Crystal; Space group; System; Functional; Remark; Result
SrBr₂ (strontium bromide); Pnma, orthorhombic; holes; r²SCAN with spin–orbit coupling; -; "Seebeck coefficient at 300 K and a carrier concentration of 1e+18 cm⁻³ 631 μV/K; Seebeck coefficient at 300 K and a carrier concentration of 1e+19 cm⁻³ 435 μV/K; Seebeck coefficient at 300 K and a carrier concentration of 1e+20 cm⁻³ 252 μV/K; Seebeck coefficient at 300 K and a carrier concentration of 1e+21 cm⁻³ 109 μV/K"
BaAg₂SiSe₂S₂; C2, monoclinic; holes; r²SCAN with spin–orbit coupling; -; "Seebeck coefficient at 300 K and a carrier concentration of 1e+18 cm⁻³ 386 μV/K; Seebeck coefficient at 300 K and a carrier concentration of 1e+19 cm⁻³ 198 μV/K; Seebeck coefficient at 300 K and a carrier concentration of 1e+20 cm⁻³ 62 μV/K"
rock-salt rubidium fluoride; Fm3̄m, cubic; conduction electrons; r²SCAN with spin–orbit coupling; -; "Seebeck coefficient at 300 K and a carrier concentration of 1e+18 cm⁻³ -399 μV/K; Seebeck coefficient at 300 K and a carrier concentration of 1e+19 cm⁻³ -209 μV/K; Seebeck coefficient at 300 K and a carrier concentration of 1e+20 cm⁻³ -66 μV/K"
Bi₂(SO₄)₃ (bismuth sulfate); R3̄, rhombohedral; holes; r²SCAN with spin–orbit coupling; The holes are so heavy that they may hop rather than move in bands, which the calculation assumes; "Seebeck coefficient at 300 K and a carrier concentration of 1e+18 cm⁻³ 790 μV/K; Seebeck coefficient at 300 K and a carrier concentration of 1e+19 cm⁻³ 591 μV/K; Seebeck coefficient at 300 K and a carrier concentration of 1e+20 cm⁻³ 392 μV/K; Seebeck coefficient at 300 K and a carrier concentration of 1e+21 cm⁻³ 186 μV/K"
TiS (titanium monosulfide); P6̄m2, hexagonal; conduction electrons; r²SCAN with spin–orbit coupling; The undoped crystal's own electrons and holes change the coefficient by 10 μV/K or more up to 10²¹ per cm³ at 300 K, up to 10²¹ at 600 K and up to 10²¹ at 900 K, and the second set's often at heavier doping and lower temperature too. Those values, of which some even have their sign reversed, hang on the overlap, and on giving electrons and holes the same relaxation time. r2SCAN can close a real gap. HSE06 gives these bands no gap; "Seebeck coefficient at 300 K and a carrier concentration of 1e+18 cm⁻³ 12 μV/K; Seebeck coefficient at 300 K and a carrier concentration of 1e+19 cm⁻³ 12 μV/K; Seebeck coefficient at 300 K and a carrier concentration of 1e+20 cm⁻³ 10 μV/K; Seebeck coefficient at 300 K and a carrier concentration of 1e+21 cm⁻³ -4 μV/K"
C₂H₈NNaO₆P₂; P1̄, triclinic; holes; r²SCAN with spin–orbit coupling; -; "Seebeck coefficient at 300 K and a carrier concentration of 1e+18 cm⁻³ 655 μV/K; Seebeck coefficient at 300 K and a carrier concentration of 1e+19 cm⁻³ 456 μV/K; Seebeck coefficient at 300 K and a carrier concentration of 1e+20 cm⁻³ 260 μV/K; Seebeck coefficient at 300 K and a carrier concentration of 1e+21 cm⁻³ 81 μV/K"
TlBS₃; P2₁/c, monoclinic; holes; r²SCAN with spin–orbit coupling; -; "Seebeck coefficient at 300 K and a carrier concentration of 1e+18 cm⁻³ 561 μV/K; Seebeck coefficient at 300 K and a carrier concentration of 1e+19 cm⁻³ 364 μV/K; Seebeck coefficient at 300 K and a carrier concentration of 1e+20 cm⁻³ 177 μV/K; Seebeck coefficient at 300 K and a carrier concentration of 1e+21 cm⁻³ 49 μV/K"
Y2AlF9; P-3m1; holes; HSE06 with spin–orbit coupling; -; "Seebeck coefficient at 300 K and a carrier concentration of 1e+18 cm⁻³ 811 μV/K; Seebeck coefficient at 300 K and a carrier concentration of 1e+19 cm⁻³ 612 μV/K; Seebeck coefficient at 300 K and a carrier concentration of 1e+20 cm⁻³ 414 μV/K; Seebeck coefficient at 300 K and a carrier concentration of 1e+21 cm⁻³ 213 μV/K"
LaB3O6; C2/c; electrons; r²SCAN with spin–orbit coupling; The electrons are so heavy that they may hop rather than move in bands, which the calculation assumes; "Seebeck coefficient at 300 K and a carrier concentration of 1e+18 cm⁻³ -856 μV/K; Seebeck coefficient at 300 K and a carrier concentration of 1e+19 cm⁻³ -658 μV/K; Seebeck coefficient at 300 K and a carrier concentration of 1e+20 cm⁻³ -460 μV/K; Seebeck coefficient at 300 K and a carrier concentration of 1e+21 cm⁻³ -261 μV/K"
Ca₄(CN₂)N₂; Pnma, orthorhombic; conduction electrons; HSE06 with spin–orbit coupling; -; "Seebeck coefficient at 300 K and a carrier concentration of 1e+18 cm⁻³ -416 μV/K; Seebeck coefficient at 300 K and a carrier concentration of 1e+19 cm⁻³ -224 μV/K; Seebeck coefficient at 300 K and a carrier concentration of 1e+20 cm⁻³ -78 μV/K"
Li₂TiSiO₅ (lithium titanium silicate); P4/nmm, tetragonal; conduction electrons; HSE06 with spin–orbit coupling; -; "Seebeck coefficient at 300 K and a carrier concentration of 1e+18 cm⁻³ -668 μV/K; Seebeck coefficient at 300 K and a carrier concentration of 1e+19 cm⁻³ -470 μV/K; Seebeck coefficient at 300 K and a carrier concentration of 1e+20 cm⁻³ -276 μV/K; Seebeck coefficient at 300 K and a carrier concentration of 1e+21 cm⁻³ -112 μV/K"
Sr₂Ta₂O₇ (strontium pyrotantalate); Fd3̄m, cubic; conduction electrons; r²SCAN with spin–orbit coupling; -; "Seebeck coefficient at 300 K and a carrier concentration of 1e+18 cm⁻³ -550 μV/K; Seebeck coefficient at 300 K and a carrier concentration of 1e+19 cm⁻³ -354 μV/K; Seebeck coefficient at 300 K and a carrier concentration of 1e+20 cm⁻³ -178 μV/K; Seebeck coefficient at 300 K and a carrier concentration of 1e+21 cm⁻³ -73 μV/K"
ordered Al₂CSe₀.₅S₀.₅; I4̄, tetragonal; holes; r²SCAN with spin–orbit coupling; -; "Seebeck coefficient at 300 K and a carrier concentration of 1e+18 cm⁻³ 592 μV/K; Seebeck coefficient at 300 K and a carrier concentration of 1e+19 cm⁻³ 397 μV/K; Seebeck coefficient at 300 K and a carrier concentration of 1e+20 cm⁻³ 220 μV/K; Seebeck coefficient at 300 K and a carrier concentration of 1e+21 cm⁻³ 95 μV/K"
Zn(HSeO₃)₂·2H₂O; P2₁/c, monoclinic; holes; r²SCAN with spin–orbit coupling; The holes are so heavy that they may hop rather than move in bands, which the calculation assumes; "Seebeck coefficient at 300 K and a carrier concentration of 1e+18 cm⁻³ 798 μV/K; Seebeck coefficient at 300 K and a carrier concentration of 1e+19 cm⁻³ 599 μV/K; Seebeck coefficient at 300 K and a carrier concentration of 1e+20 cm⁻³ 401 μV/K; Seebeck coefficient at 300 K and a carrier concentration of 1e+21 cm⁻³ 201 μV/K"
MoO3; Pna21; holes; r²SCAN with spin–orbit coupling; -; "Seebeck coefficient at 300 K and a carrier concentration of 1e+18 cm⁻³ 788 μV/K; Seebeck coefficient at 300 K and a carrier concentration of 1e+19 cm⁻³ 589 μV/K; Seebeck coefficient at 300 K and a carrier concentration of 1e+20 cm⁻³ 393 μV/K; Seebeck coefficient at 300 K and a carrier concentration of 1e+21 cm⁻³ 204 μV/K"
CuScZrS4; Imma; electrons; r²SCAN with spin–orbit coupling; The undoped crystal's own electrons and holes change the coefficient by 10 μV/K or more up to 10¹⁸ per cm³ at 300 K, up to 10¹⁹ at 600 K and up to 10²⁰ at 900 K, and the second set's often at heavier doping and lower temperature too. Those values hang on the gap, and on giving electrons and holes the same relaxation time. r2SCAN usually makes a gap too narrow. HSE06 gives these bands a gap of 0.74 eV; "Seebeck coefficient at 300 K and a carrier concentration of 1e+18 cm⁻³ -132 μV/K; Seebeck coefficient at 300 K and a carrier concentration of 1e+19 cm⁻³ -114 μV/K; Seebeck coefficient at 300 K and a carrier concentration of 1e+20 cm⁻³ -43 μV/K"